When Ir₈V(110) surface (#139) (11.4 Å thick layer) is calculated with optB88-vdW, the DOS within ~0.2 eV of E_F is 1.129 states/eV per atom.
We ran HSE06 on As at the P position (AsP) in a sheet of AlNaP₂Se₆ (doped with 12.5% arsenic) and found that its ionisation energy is 6.8 eV.
We ran r2SCAN on InNb₆Ta (#200) and found that its E_form is -0.1 eV/atom.
When Ge₅Si(10-11) surface (#189) (H-terminated 8.8 Å slab) is calculated with rev-vdW-DF2, the surface ionisation energy is 4.8 eV.
We ran r2SCAN on TaBa₂TlO₆(110) surface (#225) and found that its E_surf is 1.2 J/m².
When InPdTi (#63) is calculated with r2SCAN, the elastic constant C44 is 70.9 GPa, the elastic constant C55 is 35.9 GPa and the elastic constant C66 is 69.8 GPa.
We ran r2SCAN on Gd3Ni7B2 (P63/mmc) (remark: the magnetic order is undecided) and found that its largest site-resolved magnetic moment is 7.12 μ_B, its saturation magnetic polarisation J_s is 0.53 T, its Fermi-level spin polarization magnitude is 9 % and its energy change from FM to the most stable non-FM ordering is -4 meV per magnetic atom. Experiment gives Gd3Ni7B2 (P63/mmc) a saturation moment per atom of 1.74 μB (4.2 K, at 7 T).
We ran r2SCAN on Mg substituting for In in TiAl3-type Pd3In (I4/mmm) (1 in 8) and found that its cell length a is 4.116 Å, its c is 7.508 Å, its mean dopant-site bond length (CN = 12) is 2.809 Å and its change in average atomic volume is -0.530 %.
We ran HISS on Ni₂PdPtFe₂(110) surface (#123) (3.7 Å thick layer) (remark: doubtful) and found that its spin polarisation of the electronic states near the Fermi level is 5.53 %.
When Os₂PuGe₂ (#139) is calculated with PBEsol, the net magnetization is 1.0 μB per atom.
When AlAu₆Ta (#123) (with the lattice vectors of TaPt₆Al) is calculated with r2SCAN, the mean nearest-neighbour distance is 2.764 Å and the avg. NN distance at the Au site (12 neighbors) is 2.782 Å.
When Mo₂TaS₄ (#12) is calculated with HSE06, the DOS within ~0.2 eV of E_F is 0.155 states/eV per atom.
We ran r2SCAN on LaAl₄Cm₃O₁₂ (#155) and found that its electron density-of-states effective mass is 21 m₀, its effective density of states in the conduction band at 300 K is 2.3e+21 cm⁻³, its ΔE to next CB (same spin) is 0.00 eV, its energy offset to the CBM of the other spin channel is 0.14 eV, its effective mass of a hole (m*_h) is 2.0 m₀ and its density of states effective mass of holes is 3.9 m₀.
When NaTlMn2I8 (P-3) is calculated with r2SCAN+U+rVV10, the intraband plasma frequency is 1.26 eV, the root mean square (RMS) electron velocity on the Fermi surface is 2.39 ×10⁵ m/s, the product of resistivity and mean free path is 87.1 ×10⁻¹⁶ Ω m², the lowest Drude plasma frequency is 0.45 eV, the ħω_p (max) is 1.51 eV and the figure of merit ρλ along the optimal transport axis is 64.1 ×10⁻¹⁶ Ω m².
When GaPtPdBa (#160) is calculated with r2SCAN, the elastic constant C11 is 115 GPa, the elastic constant C12 is 59.7 GPa, the elastic constant C13 is 39.7 GPa, the elastic constant C33 is 91.8 GPa, the elastic constant C44 is 16.4 GPa and the elastic constant C14 is 1.7 GPa.
When a substitutional In atom complexed with Cu at an interstitial site (In_Si–Cuᵢ) in diamond cubic Si is calculated with HSE06, the binding energy of the complex (isolated defects minus complex) for Fermi energy at the valence band edge is 0.42 eV, the binding energy of the complex (isolated defects minus complex) for Fermi energy at mid-gap is 0.55 eV, the binding energy of the complex (isolated defects minus complex) for Fermi energy at the conduction band edge is 0.44 eV and the binding energy of the complex (isolated defects minus complex) for neutral defects is 1.45 eV.
We ran mBEEF on CaSnS2 (Imma) (remark: doubtful: it includes the strain energy of another functional's geometry) and found that its relative energy E_rel (reference: P4/mmm ordering) is 24.60 meV/atom.
We ran Stillinger-Weber (force field) on ordered CdS₀.₂Te₀.₄Se₀.₄ (#1) and found that its G_VRH is 26.85 GPa, its E_VRH is 68.25 GPa, its maximum zone-centre vibrational frequency of the computational cell is 339.8 cm⁻¹, its mixing energy relative to Cd₅STe₄ and Cd₅SSe₄ in the I-4 structure is 8.539 meV/atom, its Poisson's ratio from the Hill-averaged bulk and shear moduli is 0.271 and its longitudinal wave speed c_L in a polycrystal is 3.878 km/s.
When CsNaAg2Cl4 (I222) is calculated with r2SCAN+rVV10, the Na quadrupolar coupling constant C_Q (absolute value) is 0.526 MHz, the highest ν_NQR(Na) is 0.268 MHz, the electric field gradient (EFG) V_zz at silver nuclei is -16.1 ×10²¹ V/m², the EFG asymmetry parameter η at the Ag site is 0.32, the electric field gradient (EFG) V_zz at chlorine nuclei is 10.7 ×10²¹ V/m² and the EFG asymmetry parameter η at the Cl site is 0.21.
When NbTaZnO₆ (#18) (for T = 600 K) is calculated with r2SCAN, the phonon frequency below which 50% of the heat is carried for a grain size of 100 nm is 66 cm⁻¹ and the phonon frequency below which 90% of the heat is carried for a grain size of 100 nm is 334 cm⁻¹.
We ran r2SCAN on La12InSn3 (P4/mmm) and found that its La 5d projected DOS at the Fermi level (states/eV per La atom) is 1.21, its La 4f projected DOS at the Fermi level (states/eV per La atom) is 0.13, its In 5s projected DOS at the Fermi level (states/eV per In atom) is 0.014, its In 5p projected DOS at the Fermi level (states/eV per In atom) is 0.31, its Sn 5s projected DOS at the Fermi level (states/eV per Sn atom) is 0.012 and its Sn 5p projected DOS at the Fermi level (states/eV per Sn atom) is 0.27.
We ran r2SCAN on TiLiKO₃ (#63) and found that its convex hull distance ΔE_hull is 2 meV/atom, its cohesive energy is 5.37 eV/atom and its ρ is 3.14 g/cm³.
When BaGa4O7 (C2/c) is calculated with r2SCAN, the E_form is -2.3 eV/atom.
We ran r2SCAN+rVV10 on ordered In₀.₈₇₅Al₀.₁₂₅As (#216) and found that its vibrational Helmholtz free energy at 50 K is 28 meV/atom, its vibrational Helmholtz free energy at 100 K is 23 meV/atom, its vibrational Helmholtz free energy at 200 K is 1 meV/atom, its vibrational Helmholtz free energy at 298 K is -32 meV/atom, its vibrational Helmholtz free energy at 600 K is -177 meV/atom and its vibrational Helmholtz free energy at 1000 K is -429 meV/atom.
When Sc3Zr2 (Cmcm) is calculated with r2SCAN+rVV10, the E_form is 0.0 eV/atom.
When AgNa₅I₄ (#139) is calculated with derived from HSE06 and from r2SCAN's bands fitted to HSE06's (with spin-orbit coupling), the theoretical fundamental gap including spin–orbit effects is 1.43 eV.
When CeLiNaF₆ (#163) is calculated with r2SCAN, the V/N is 14 Å3/atom.
We ran r2SCAN with HSE06 band edges on Sr at the Ag position (SrAg) in Ag₄Rb₂S₃ (#12) (Wyckoff position 4i (0.48, 0, 0.87)) and found that its trap level E_t − E_v (0/+1) is 0.92 eV and its donor ionization energy (0/+1) is 0.02 eV.
We ran r2SCAN on NpKRb₂O₄ (#12) and found that its electron density-of-states effective mass is 18 m₀, its effective density of states in the conduction band at 300 K is 2e+21 cm⁻³, its ΔE to next CB (same spin) is 0.00 eV, its energy offset to the CBM of the other spin channel is 0.47 eV, its effective mass of a hole (m*_h) is 18 m₀ and its density of states effective mass of holes is 13 m₀.
When the 121Sb Mössbauer spectrum of Rb2HfSb2O6 (C2/m) is calculated with r2SCAN+rVV10, the chemical isomer shift of antimony with respect to InSb is -0.31 mm/s, the quadrupolar coupling constant at the Sb nucleus is 14.71 mm/s, the electric field gradient (EFG) V_zz at antimony nuclei is -33.5 ×10²¹ V/m² and the EFG asymmetry parameter η at the Sb site is 0.00.
When AlTi₄SiN₂(11-20) surface (#187) (4.4 Å thick layer) is calculated with LDA, the work function φ is 3.6 eV.
When C15 Pt₂La (#227) is calculated with r2SCAN, the maximum phonon energy is 24 meV.